Calculated properties

Crystal & Space group & Case & experiment & Theory & Remark & Formation enthalpy [eV per atom] \\
\hline
YScPdPt & No. 216 & - & - & r²SCAN & - & -1.08 \\
indium monoantimonide & No. 58 & - & InSb (zincblende, F-43m): formation enthalpy -30.5 kJ/mol (300 K) & r2SCAN+rVV10 & - & -0.11 \\
HoNiCu$_{4}$ & No. 187 & - & - & GGA-PBEsol & - & -0.24 \\
BAlNAs & No. 160 & - & - & r²SCAN & - & -0.22 \\
ScZr3N3 & Cm & - & - & GGA-PBEsol & - & -1.75 \\
LaMgZnNbN$_{4}$ & No. 82 & - & - & r²SCAN & - & -1.08 \\
Mg3IrGa3 & C2/m & - & - & r²SCAN & - & -0.31 \\
KPdPS$_{4}$ & No. 140 & - & - & r2SCAN+rVV10 & - & -0.73 \\
HgCd$_{3}$SnTe$_{6}$ & No. 9 & - & - & HSE & - & -0.34 \\
Ba2Ca3Si7 & P-62m & - & - & r²SCAN & - & -0.53 \\
ordered Hf$_{0.25}$Zr$_{0.75}$P & No. 164 & P$\bar{3}$m1 ordering, 20% unlike pairs & - & r²SCAN & - & -1.53 \\
K2FeF6 & C2/m & - & - & r2SCAN+U & - & -2.66 \\
Cs4Hg2PAs & P-6m2 & - & - & HSE & doubtful: it includes the strain energy of another functional's geometry & -0.14 \\
Cd2GeTe2Se & R3m & - & - & r2SCAN+rVV10 & - & -0.39 \\
BaCdOS & No. 186 & - & - & r²SCAN & - & -1.90 \\
Mg3Sc4Se8 & C2/m & - & - & r²SCAN & - & -1.71 \\